According to r2SCAN+rVV10, C16H12NiO12 (P-1) has a Vzz at the Ni nucleus of -1.12 ×10²¹ V/m², a Ni-site field-gradient asymmetry parameter of 0.92, a magnitude of the Ni quadrupole coupling constant of 4.37 MHz and a highest Ni NQR frequency of 2.48 MHz. According to r2SCAN+rVV10, Ba2SnBi4 (I4/mmm) has an ωp of 5.38 eV, a root mean square (RMS) electron velocity on the Fermi surface of 8.93 ×10⁵ m/s, a ρ0λ product of 16.1 ×10⁻¹⁶ Ω m², a smallest intraband plasma frequency of 3.38 eV, a largest principal value of ωp of 6.15 eV and a ρλ product along the best axis of 12.8 ×10⁻¹⁶ Ω m².